Calculated properties

Task: estimate the HSE06+SOC result for Ca2BiIrO8 in Cmmm (remark: The electrons are so heavy that they may hop rather than move in bands, which the calculation assumes).
Answer: Seebeck coefficient along a at zero doping and T = 600 K 847 μV/K, Seebeck coefficient along a at zero doping and T = 900 K 612 μV/K, thermoelectric power of the undoped crystal parallel to the b axis at 600 K -119 μV/K, thermoelectric power of the undoped crystal parallel to the b axis at 900 K -28 μV/K, intrinsic S_cc(600 K) 808 μV/K and intrinsic S_cc(900 K) 629 μV/K

Q: What does HSE06+SOC give for Ag2GeS3 in Cc?
A: The Seebeck coefficient S of the undoped material at 900 K is -697 μV/K.

Q: What does r²SCAN+SOC give for NbIrGe in Pnma (remark: The undoped crystal's own electrons and holes change the coefficient by 10 μV/K or more up to 10²¹ per cm³ at 300 K, up to 10²¹ at 600 K and up to 10²¹ at 900 K, and the second set's often at heavier doping and lower temperature too. Those values, of which some even have their sign reversed, hang on the overlap, and on giving electrons and holes the same relaxation time)?
A: The intrinsic S_cc(300 K) is 21 μV/K, the intrinsic S_cc(600 K) is 21 μV/K and the intrinsic S_cc(900 K) is 14 μV/K.

Q: What does r²SCAN+SOC give for Y3PO3 in C2/m?
A: The Seebeck coefficient S of the undoped material at 900 K is 829 μV/K.

Q: What does r²SCAN+SOC give for CaCuSb in P6_3/mmc (remark: The undoped crystal's own electrons and holes change the coefficient by 10 μV/K or more up to 10¹⁹ per cm³ at 300 K, up to 10²⁰ at 600 K and up to 10²⁰ at 900 K, and the second set's often at heavier doping and lower temperature too. Those values, of which some even have their sign reversed, hang on the overlap, and on giving electrons and holes the same relaxation time. r2SCAN can close a real gap. HSE06 gives these bands a gap of 0.11 eV)?
A: The Seebeck coefficient S of the undoped material at 300 K is -43 μV/K, the Seebeck coefficient S of the undoped material at 600 K is -25 μV/K and the Seebeck coefficient S of the undoped material at 900 K is -10 μV/K.

Q: What does HSE06+SOC give for chalcopyrite AgGaSe2 in I-42d?
A: The Seebeck coefficient along a at zero doping and T = 900 K is -563 μV/K and the intrinsic S_cc(900 K) is -566 μV/K.

Task: estimate the r²SCAN+SOC result for TiS in P-6m2 (remark: The undoped crystal's own electrons and holes change the coefficient by 10 μV/K or more up to 10²⁰ per cm³ at 300 K, up to 10²¹ at 600 K and up to 10²¹ at 900 K, and the second set's often at heavier doping and lower temperature too. Those values hang on the overlap, and on giving electrons and holes the same relaxation time. r2SCAN can close a real gap. HSE06 gives these bands no gap).
Answer: Seebeck coefficient S of the undoped material at 300 K 12 μV/K, Seebeck coefficient S of the undoped material at 600 K 28 μV/K and Seebeck coefficient S of the undoped material at 900 K 32 μV/K

Task: estimate the r²SCAN+SOC result for Sr3GeN3 in R-3 (remark: The undoped crystal's own electrons and holes change the coefficient by 10 μV/K or more up to 10¹⁹ per cm³ at 600 K and up to 10²⁰ at 900 K, and the second set's often at heavier doping and lower temperature too. Those values, of which some even have their sign reversed, hang on the gap, and on giving electrons and holes the same relaxation time. r2SCAN usually makes a gap too narrow. HSE06 gives these bands a gap of 0.79 eV).
Answer: Seebeck coefficient along a at zero doping and T = 300 K -437 μV/K, Seebeck coefficient along a at zero doping and T = 600 K -252 μV/K, Seebeck coefficient along a at zero doping and T = 900 K -185 μV/K, intrinsic S_cc(300 K) 541 μV/K, intrinsic S_cc(600 K) 272 μV/K and intrinsic S_cc(900 K) 156 μV/K

Task: estimate the r²SCAN+SOC result for BaAu2Te2 in I4_1/amd.
Answer: Seebeck coefficient S of the undoped material at 600 K -364 μV/K and Seebeck coefficient S of the undoped material at 900 K -283 μV/K

Task: estimate the r²SCAN+SOC result for Nb2PdS6 in C2/m (remark: The undoped crystal's own electrons and holes change the coefficient by 10 μV/K or more up to 10²⁰ per cm³ at 300 K, up to 10²⁰ at 600 K and up to 10²¹ at 900 K, and the second set's often at heavier doping and lower temperature too. Those values, of which some even have their sign reversed, hang on the overlap, and on giving electrons and holes the same relaxation time. r2SCAN can close a real gap. HSE06 gives these bands a gap of 0.01 eV).
Answer: Seebeck coefficient S of the undoped material at 300 K along the principal axis of lowest conductivity -51 μV/K, Seebeck coefficient S of the undoped material at 600 K along the principal axis of lowest conductivity -103 μV/K and Seebeck coefficient S of the undoped material at 900 K along the principal axis of lowest conductivity -119 μV/K

Task: estimate the HSE06+SOC result for Y4SnTe4 in C2/m.
Answer: Seebeck coefficient S of the undoped material at 300 K -38 μV/K, Seebeck coefficient S of the undoped material at 600 K -51 μV/K and Seebeck coefficient S of the undoped material at 900 K -55 μV/K

Task: estimate the HSE06+SOC result for AgSnAsTe3 in P2_1/m.
Answer: Seebeck coefficient S of the undoped material at 300 K along the principal axis of lowest conductivity -451 μV/K, Seebeck coefficient S of the undoped material at 600 K along the principal axis of lowest conductivity -310 μV/K and Seebeck coefficient S of the undoped material at 900 K along the principal axis of lowest conductivity -248 μV/K